crystal & space group & case & theory & remark & work function [eV] \\
\hline
Mg$_3$Gd(110) surface & Fm$\bar{3}$m & 5.1-Å-thick slab & PBEsol & not the ground state & 3.44 \\